Calculated properties

| Crystal | Symmetry | Theory | Result |
|---|---|---|---|
| ScTaB4 | Pmmm | PBE | unit cell volume 56.52 Å³; number of formula units Z 1; volume per atom 9.420 Å³ |
| orthorhombic IrPdSi2 | Pmm2 | PBE | volume of the conventional unit cell 169.0 Å³; number of atoms in the cell 12 |
| hexagonal RbAu5 | P6/mmm | PBE | unit cell volume 136.1 Å³; number of atoms in the cell 6; volume per atom 22.69 Å³ |
| monoclinic HfZrS2Se2 | Pm | PET-OMat-S+D3(BJ) (machine-learned potential) | volume of the conventional unit cell 138.3 Å³; number of atoms in the cell 6 |
| monoclinic MgCdHg2SeTe3 | Cm | MACE-MPA-0+D3(BJ) (machine-learned potential) | unit cell volume 531.3 Å³; number of formula units Z 2; volume per atom 33.21 Å³ |
| orthorhombic HfZr3NbN5 | Imm2 | SevenNet-l3i5 (machine-learned potential) | unit cell volume 237.9 Å³; number of formula units Z 2 |
| α-zirconium monosilicide | Pnma | LDA | cell volume V (Z = 4) 135.5 Å³; volume per atom 16.94 Å³ |
| Cs3Au3SbAs | P21/m | r2SCAN+rVV10 | volume of the conventional unit cell (16 atoms) 546.1 Å³ |
| tetragonal ErTiGe | P4/nmm | r2SCAN | unit cell volume (6 atoms) 126.8 Å³ |
| trigonal WNb2S4Se2 | P3m1 | BEEF-vdW | unit cell volume (Z = 1) 196.9 Å³ |
| Ge2SSe | Pm | LDA | unit cell volume (16 atoms) 327.6 Å³; volume per atom 20.48 Å³ |
| orthorhombic Ba2AsTaO6 | Pmm2 | MACE-MPA-0 (machine-learned potential) | unit cell volume (Z = 1) 151.9 Å³ |
| Sr2PdAuN | P4/mmm | PET-MAD-S 1.6 (machine-learned potential) | unit-cell volume 111.9 Å³; number of atoms in the cell 5 |
| monoclinic Ni2ZrGe | P21/c | r2SCAN | conventional cell volume 228.2 Å³; number of formula units Z 4; volume per atom 14.26 Å³ |
| trigonal In2AlP3 | P3m1 | PBE | cell volume 297.2 Å³; number of formula units Z 2 |
| TiZn2Sn | P4/mmm | HSE06 | conventional cell volume (4 atoms) 66.96 Å³ |
| monoclinic Pd2Au5Ag2 | C2/m | SOGGA | unit cell volume (Z = 2) 288.8 Å³ |
| rhombohedral Hf3Zr3PtNi | R3 | HSE12s+SOC | unit cell volume (hexagonal axes) 470.6 Å³; number of formula units Z 3 |
| orthorhombic Ni3Cu | Pmmn | r2SCAN | unit cell volume 85.84 Å³; number of atoms in the cell 8 |
| orthorhombic lutetium sesquitelluride | Fddd | HSE06 | volume of the conventional unit cell (80 atoms) 2685 Å³ |
| tetragonal LiTa8Mo4N16 | P4/mmm | r2SCAN+rVV10 | volume of the conventional unit cell (29 atoms) 305.1 Å³ |
| tetragonal LiMgHf2Sn2 | P-4m2 | PBE | unit cell volume (6 atoms) 126.8 Å³; volume per atom 21.14 Å³ |
| Mg4Pt2GaSn | P-6m2 | r2SCAN | conventional cell volume (8 atoms) 149.0 Å³ |
| hexagonal Nb2V3Al | P63/mmc | r2SCAN | volume of the unit cell (Z = 2) 182.2 Å³; volume per atom 15.18 Å³ |